| Compound | Symmetry | Theory | Result |
|---|---|---|---|
| orthorhombic Ca1 Cu2 | Imma, No. 74 | DFT-r2SCAN | interband ε2 at 0.5 eV 46; interband ε2 at 0.75 eV 44; interband ε2 at 1 eV 25; interband ε2 at 1.25 eV 21; interband ε2 at 1.5 eV 20; interband ε2 at 2 eV 16 |
| orthorhombic Fe1 Nb1 V1 | Imma, No. 74 | DFT-r2SCAN | interband ε2 at 3 eV 21; interband ε2 at 5 eV 12 |
| trigonal Ge7 Hf10 | P3̄1m, No. 162 | DFT-r2SCAN | interband ε2 at 0.5 eV 81; interband ε2 at 0.75 eV 34; interband ε2 at 1 eV 24; interband ε2 at 1.25 eV 22; interband ε2 at 1.5 eV 21; interband ε2 at 2 eV 17 |
| tetragonal B2 C1 Fe2 Y1 | I4/mmm, No. 139 | DFT-r2SCAN | interband ε2 at 3 eV 13; interband ε2 at 5 eV 6.6 |
| TiTa5 | P21/m | DFT-r2SCAN | interband ε2 at 3 eV 15; interband ε2 at 5 eV 17 |
| Zr2Ta3Mo | R-3m | DFT-r2SCAN | interband ε2 at 3 eV 19; interband ε2 at 5 eV 11 |
| tetragonal Al6 Y1 | P4/nbm, No. 125 | DFT-r2SCAN | interband ε2 at 3 eV 22; interband ε2 at 5 eV 4.1 |
| tetragonal La3 N4 Nb2 P2 | I4/mmm, No. 139 | DFT-r2SCAN | interband ε2 at 0.5 eV 1.9; interband ε2 at 0.75 eV 2.2; interband ε2 at 1 eV 2.8; interband ε2 at 1.25 eV 4.8; interband ε2 at 1.5 eV 5.1; interband ε2 at 2 eV 10 |
| Pt7Ag3 | Amm2 | DFT-r2SCAN | interband ε2 at 3 eV 11; interband ε2 at 5 eV 4.7 |
| cubic Co2 Si1 Zn1 | Fm3̄m, No. 225 | DFT-r2SCAN | interband ε2 at 0.5 eV 17; interband ε2 at 0.75 eV 22; interband ε2 at 1 eV 25; interband ε2 at 1.25 eV 23; interband ε2 at 1.5 eV 20; interband ε2 at 2 eV 16 |
| tetragonal La1 Pd4 Pt2 | I4/mmm, No. 139 | DFT-r2SCAN | interband ε2 at 0.5 eV 69; interband ε2 at 0.75 eV 38; interband ε2 at 1 eV 24; interband ε2 at 1.25 eV 24; interband ε2 at 1.5 eV 22; interband ε2 at 2 eV 18 |
| ZrNiCuAl | F-43m | DFT-r2SCAN | interband ε2 at 0.5 eV 6.1; interband ε2 at 0.75 eV 54; interband ε2 at 1 eV 40; interband ε2 at 1.25 eV 29; interband ε2 at 1.5 eV 22; interband ε2 at 2 eV 14 |
| tetragonal In2 Sb1 Ti5 | I4/mmm, No. 139 | DFT-r2SCAN | interband ε2 at 3 eV 12; interband ε2 at 5 eV 13 |
| La3ZnN | P4/mbm | r2SCAN+rVV10 | interband ε2 at 0.5 eV 43; interband ε2 at 0.75 eV 37; interband ε2 at 1 eV 27; interband ε2 at 1.25 eV 23; interband ε2 at 1.5 eV 20; interband ε2 at 2 eV 16 |
| orthorhombic As1 Ca1 Pd3 | Imma, No. 74 | DFT-r2SCAN | interband ε2 at 0.5 eV 33; interband ε2 at 0.75 eV 21; interband ε2 at 1 eV 26; interband ε2 at 1.25 eV 25; interband ε2 at 1.5 eV 27; interband ε2 at 2 eV 17 |
| tetragonal Ru2 Zr3 | P4/mmm, No. 123 | DFT-r2SCAN | interband ε2 at 3 eV 18; interband ε2 at 5 eV 12 |